Compound  Space group  System  Theory  Result
C15H17NO  P2_1  -  r²SCAN+rVV10 shifted to the HSE06 gap  b-axis refractive index at 589 nm 1.66; n (λ = 589 nm, E nearly ⊥ ab) 1.73; index of refraction at 6° to the a-axis for a wavelength of 589 nm 1.80
MgZnSe2  Pmn21  at 300 K  r²SCAN+rVV10  lattice thermal conductivity (kL) 12 W/m-K; lattice thermal conductivity without isotope scattering 13 W/m-K; lattice thermal conductivity κL for 100 nm grains 6.3 W/m-K; lattice thermal diffusivity 7.6 mm²/s; volumetric heat capacity at constant volume 1.60 MJ/(m³ K); heat-capacity-weighted mean anharmonic linewidth relative to frequency (%) 0.83
In15 Mg4 Sr1  P4/mmm  -  r2SCAN  real part of the dielectric function at 633 nm -37; Im(ε) at 633 nm 15
Al2 La2 Pd1  C2/m  -  r2SCAN  number of 3p electrons per aluminum atom in filled states 2.1; DOS-weighted average of E − EF over occupied Al 3p states -1.95 eV